First-principles data

According to r²SCAN, Sc2(SO3)(SO4)2 (P-1) has a unit cell volume of 451.5 Å³, a number of atoms in the cell of 32 and a volume per atom of 14.11 Å³.
According to r2SCAN+U+rVV10, potassium tetrachloroferrate(III) (P1) has a conventional cell volume (24 atoms) of 674.2 Å³.
At the r2SCAN0 level, D03 triiron aluminide shows a unit cell volume (16 atoms) of 205.0 Å³.
According to LDA, InAl3P3Sb (P3m1) has a volume of the unit cell of 184.7 Å³ and a number of formula units Z of 1.
According to PET-OMat-S (machine-learned potential), MnNiTi2O6 (R3) (remark: not the ground state) has a unit-cell volume (hexagonal axes) of 323.5 Å³, a number of formula units Z of 3 and a volume per atom of 10.78 Å³.
At the r2SCAN+rVV10 level, CoTeI (P21/m) shows a conventional cell volume (6 atoms) of 156.5 Å³.
According to GGA-PBEsol, Ag2CuPS4 (I-4) has a unit cell volume of 308.1 Å³ and a number of formula units Z of 2.
According to GGA-PBE, ordered CdSe0.25Te0.75 (Pm) has a volume of the conventional unit cell of 272.8 Å³ and a number of atoms in the cell of 8.
According to GGA-PBE, α-iron tetraphosphide (P21/c) has a unit cell volume of 435.9 Å³, a number of formula units Z of 6 and a volume per atom of 14.53 Å³.
At the r2SCAN+D4 level, TiNI (P42/nmc) shows a unit-cell volume (Z = 4) of 253.9 Å³.
At the r2SCAN+U+rVV10 level, Tl3CoBr5 (I4/mcm) shows a cell volume V of 1107 Å³ and a number of formula units Z of 4.
According to GGA-PBEsol, Ga3PAs2 (P3m1) has a cell volume (Z = 1) of 130.6 Å³.
At the r2SCAN+D3(BJ)-ATM level, Ba2ZnF6 (P-3m1) shows a cell volume V of 129.4 Å³ and a number of formula units Z of 1.
According to r²SCAN, RbPdAuCl4 (P21/c) has a unit cell volume of 793.2 Å³, a number of atoms in the cell of 28 and a volume per atom of 28.33 Å³.
According to GGA-PBEsol, Nb6MoSn (Pm-3) has a unit cell volume of 141.3 Å³ and a number of atoms in the cell of 8.
At the GGA-PBEsol level, PbMg2S2Se (Cmc21) shows a cell volume V (Z = 4) of 636.1 Å³.
At the GFN1-xTB (tight binding) level, NbWMo2Se8 (Pmm2) shows a volume of the conventional unit cell of 227.1 Å³ and a number of atoms in the cell of 12.
According to r²SCAN, SrAg2Au3 (P6/mmm) has a unit cell volume of 127.9 Å³ and a number of formula units Z of 1.
According to PET-OMAD-S (machine-learned potential), ordered SnS1.5Se0.5 (Imm2) has a cell volume of 568.6 Å³, a number of atoms in the cell of 24 and a volume per atom of 23.69 Å³.
According to HSE, Cu3HgZn2GaGeTe8 (P-4) has a unit-cell volume (Z = 1) of 457.8 Å³.
According to PBE0, Zr5Pb3 (P63/mcm) has a conventional cell volume of 373.0 Å³, a number of formula units Z of 2 and a volume per atom of 23.31 Å³.
According to MACE-MPA-0 (machine-learned potential), LaFeO3 (Pm-3m) has a unit cell volume of 61.73 Å³ and a number of atoms in the cell of 5.
According to r2SCAN+rVV10, Ag2CdBi (Pmm2) has a unit cell volume (Z = 1) of 87.40 Å³.
At the PET-MAD-S 1.6 (machine-learned potential) level, ScZr4In (Cmmm) shows a unit cell volume of 276.6 Å³ and a number of atoms in the cell of 12.